| Formula | Symmetry | Case | Theory | Remark | Result |
|---|---|---|---|---|---|
| Ga₄As₃N | P4̄3m | electrons | r2SCAN + SOC | The undoped crystal's own electrons and holes change the coefficient by 10 μV/K or more up to 10²⁰ per cm³ at 300 K, up to 10²⁰ at 600 K and up to 10²⁰ at 900 K, and the second set's often at heavier doping and lower temperature too. Those values, of which some even have their sign reversed, hang on the overlap, and on giving electrons and holes the same relaxation time. r2SCAN can close a real gap. HSE06 gives these bands no gap | peak thermoelectric power factor per relaxation time at 300 K 1.2 ×10¹⁰ W/(m K² s); peak thermoelectric power factor per relaxation time at 600 K 4.7 ×10¹⁰ W/(m K² s); peak thermoelectric power factor per relaxation time at 900 K 10 ×10¹⁰ W/(m K² s) |
| Mg₃HfRh₄ | P4/mmm | - | r²SCAN | - | plasma energy 5.22 eV; RMS Fermi velocity 6.72 ×10⁵ m/s; interconnect figure of merit ρλ 12.5 ×10⁻¹⁶ Ω m²; smallest intraband plasma frequency 5.11 eV; highest plasma frequency ω_p in any direction 5.28 eV; ρλ along the most favorable axis 12.1 ×10⁻¹⁶ Ω m² |
| LaCuN | P4₂/mmc | - | r²SCAN | - | near-Fermi-level density of states (DOS, window half-width ≈ 0.2 eV) 0.638 states/eV per atom; direction-averaged ω_p 4.284 eV; ω_p (basal plane) 4.641 eV; intraband plasma energy for polarisation parallel to the c axis 3.461 eV; direction-averaged resistivity scaling figure of merit (ρ_0λ) 12.45 10⁻¹⁶ Ω m²; resistivity–mean free path product in the basal plane 10.78 10⁻¹⁶ Ω m² |
| VRh₃ (100)/Nb₃Au (100) | - | - | r2SCAN+rVV10 | - | work of separation W_sep 5.18 J/m^2; shortest nearest-neighbour distance across the interface 2.56 Å; contact potential V_c 0.51 eV |
| Ba₄MnSb₃O₁₂ | Im3̄m | - | r2SCAN+U | - | vibrational Helmholtz free energy at 50 K 48 meV per atom; vibrational Helmholtz free energy at 100 K 46 meV per atom; vibrational Helmholtz free energy at 200 K 33 meV per atom; vibrational Helmholtz free energy at 298 K 11 meV per atom; vibrational Helmholtz free energy at 600 K -96 meV per atom; vibrational Helmholtz free energy at 1000 K -295 meV per atom |
| RhPd₃Zn₄ | Pmmm | - | r²SCAN | - | Re ε_r at 633 nm wavelength -5.7; imaginary permittivity ε″ at 633 nm 15 |
| Ga₂Al₃O₈ | C2/m | neutral O vacancy (V_{O}), O-rich | GGA-PBEsol | - | energy of formation -0.34 eV |
| YGa on AlN(000-1) | - | - | r2SCAN with HSE06 band edges | this method failed its lab check | n-type Schottky barrier 2.16 eV; p-type Schottky barrier 3.44 eV |
| NaIn₂I₃ | Immm | - | r²SCAN | - | length of lattice vector a 4.722 Å; b-axis lattice constant 6.852 Å; c-axis length 14.75 Å; ρ 4.407 g/cm^3; average nearest-neighbour interatomic distance 3.327 Å; shortest Na–neighbor distance in the first coordination shell 3.232 Å |
| NdIrSi | P2₁3 | - | r²SCAN | - | R at λ = 450 nm 49 %; R at λ = 550 nm 50 %; R at λ = 633 nm 54 %; R at λ = 650 nm 54 % |
| FrCoFeF₆ | Imma | - | r2SCAN+U | - | μ_Co -2.61 μ_B; μ_Fe 4.07 μ_B |
| MnPd2Au6 | C2/m | - | r²SCAN | - | single-crystal elastic constant C44 56.4 GPa; single-crystal elastic constant C55 34.6 GPa; single-crystal elastic constant C66 61.3 GPa; single-crystal elastic constant C15 0.5 GPa; single-crystal elastic constant C25 -0.7 GPa; single-crystal elastic constant C35 -0.5 GPa |
| ordered AgTe₀.₂₅S₁.₇₅ | P1 | - | r²SCAN | doubtful | hole effective mass m_h* harmonically averaged over directions 0.829 m0 |
| LaAgTe | P4/nmm | +1.5% uniaxial strain parallel to [100] | GGA-PBEsol | - | near-Fermi-level density of states (DOS, window half-width ≈ 0.2 eV) 0.260 states/eV per atom; strain energy E_s 0.683 meV per atom; σ_uniaxial (tensile > 0) 0.504 GPa |
| Y3As2S | Immm | - | r²SCAN | - | single-crystal elastic constant C44 44.7 GPa; single-crystal elastic constant C55 86.9 GPa; single-crystal elastic constant C66 45.8 GPa |
| RaGa₂Br₆ | R3 | sheet, thickness of 2 layers | r2SCAN+D3(BJ) | - | average nearest-neighbour interatomic distance 2.499 Å; vertical distance between the top and bottom atoms 11.69 Å; average layer-to-layer distance 7.456 Å |
| PtB | Fmmm | - | LAK | - | near-Fermi-level density of states (DOS, window half-width ≈ 0.4 eV) 0.111 states/eV per atom |
| TaNi2 on 4H-SiC(000-1) | - | - | r2SCAN with HSE06 band edges | this method failed its lab check | n-type Schottky barrier 1.47 eV; p-type Schottky barrier 1.67 eV |
| Zr₆CoGa₂ | P6̄2m | (112̄0) face, outermost layer 2 Zr, subsurface CoGa₂ | r²SCAN | - | vacuum work function 3.42 eV |
| La₂BiNiO₆ | P2₁/c | - | r2SCAN+U | - | average on-site force constant of La 157 N/m; average on-site force constant of Bi 290 N/m; average on-site force constant of Ni 166 N/m; average on-site force constant of O 110 N/m |
| TiRhAu₂ | P4/nmm | - | r²SCAN | - | Ti-site V_zz 0.74 ×10²¹ V/m²; quadrupole asymmetry parameter for titanium 0.00; magnitude of the Ti quadrupole coupling constant 4.41 MHz; highest Ti NQR frequency 0.945 MHz; quadrupole asymmetry parameter for rhodium 0.00 |
| Ag₃Te₂ | P3̄m1 | - | r²SCAN | - | near-Fermi-level density of states (DOS, window half-width ≈ 0.2 eV) 0.415 states/eV per atom; direction-averaged ω_p 3.869 eV; ω_p (basal plane) 4.121 eV; intraband plasma energy for polarisation parallel to the c axis 3.309 eV; direction-averaged resistivity scaling figure of merit (ρ_0λ) 21.97 10⁻¹⁶ Ω m²; resistivity–mean free path product in the basal plane 19.82 10⁻¹⁶ Ω m² |
| Ba₂CaB₆O₁₂ | R3̄c | - | r²SCAN | - | n-type DOS effective mass 0.57 m0; electron effective density of states (Nc) at 300 K 1.1e+19 per cm³; energy separation between the two lowest conduction bands 0.97 eV; m_h* 3.1 m0; density-of-states mass m_d* for holes 9.3 m0; effective density of states for holes at T = 300 K 7.1e+20 per cm³ |
| V3Mn20C6 | I4/mmm | - | r²SCAN | - | ρ 7.17 g/cm^3; decomposition energy (negative if stable) 166 meV per atom; E_coh 4.29 eV atom⁻¹; electronic density of states at the Fermi level N(E_F) 0.57 per eV per atom |